Simulation summary

formula, functional, remark, result
"amorphous Si-Zr-O-N (cation ratio Si:Zr = 93:7, N/(N+O) = 0.2)", r²SCAN+rVV10, a learned potential made the glass; the cells have voids, "vibrational specific heat (harmonic, T = 500 K) 0.904 J/(g K); vibrational specific heat (harmonic, T = 600 K) 0.965 J/(g K)"
amorphous In-Sn-O (cation ratio In:Sn = 70:30), r²SCAN+rVV10, a learned potential made the glass, "vibrational specific heat (harmonic, T = 500 K) 0.421 J/(g K); vibrational specific heat (harmonic, T = 600 K) 0.433 J/(g K)"
amorphous Si–Se (22 at.% Si and 78 at.% Se), r²SCAN+rVV10, a learned potential made the glass, "vibrational specific heat (harmonic, T = 500 K) 0.355 J/(g K); vibrational specific heat (harmonic, T = 600 K) 0.359 J/(g K)"
amorphous SiBAlOx (Si:B:Al = 50:26:24), r²SCAN+rVV10, a learned potential made the glass, "vibrational specific heat (harmonic, T = 100 K) 0.278 J/(g K); vibrational specific heat (harmonic, T = 150 K) 0.434 J/(g K); vibrational specific heat (harmonic, T = 200 K) 0.568 J/(g K); vibrational specific heat (harmonic, T = 250 K) 0.683 J/(g K); vibrational specific heat (harmonic, T = 300 K) 0.779 J/(g K); vibrational specific heat (harmonic, T = 400 K) 0.927 J/(g K)"